First-principles data

Compound	Symmetry	Functional	Remark	Orientationally averaged effective hole mass (harmonic average) [m_e]
Cl4Cs2KRb	P2/m	DFT-PBEsol	doubtful	1.841